Computed values

Compound & Symmetry & Theory & ħω_p [eV] & RMS Fermi velocity [×10⁵ m/s] & ρλ [×10⁻¹⁶ Ω m²] & Minimum plasma frequency [eV] & ω$_p$,max [eV] & Electrical resistivity times electron mean free path (ρ·λ) for transport along the best axis [×10⁻¹⁶ Ω m²] \\
\hline
ScNiCu2 & I4/mmm & DFT (r2SCAN) & 4.72 & 5.17 & 12.7 & 3.98 & 5.04 & 11.3 \\
Zr3Ni6P5 & Pmmn & DFT (r2SCAN) & 2.69 & 2.91 & 21.2 & 2.10 & 3.46 & 13.6 \\
Y$_8$GaP$_3$Te$_4$ & R-3m & r2SCAN+rVV10 & 3.04 & 5.43 & 29.8 & 2.49 & 3.29 & 25.9 \\
Sr2Au4InAl3 & P-4m2 & DFT (r2SCAN) & 4.95 & 7.03 & 14.6 & 3.07 & 5.67 & 11.2 \\
Cs$_2$NiMnS$_4$ & Fddd & r2SCAN+rVV10 & 1.79 & 3.18 & 52.4 & 0.07 & 3.06 & 18.0 \\
MgV2Rh9 & P4/mmm & DFT (r2SCAN) & 4.86 & 3.91 & 9.32 & 4.07 & 5.21 & 8.01 \\
Pd$_2$Pt$_9$Ag & P4/mmm & DFT (r2SCAN) & 5.81 & 3.81 & 6.67 & 5.49 & 5.97 & 6.27 \\
SrCa$_2$Pt$_7$B$_2$ & R-3m & DFT (r2SCAN) & 2.98 & 5.38 & 32.2 & 2.52 & 3.72 & 23.1 \\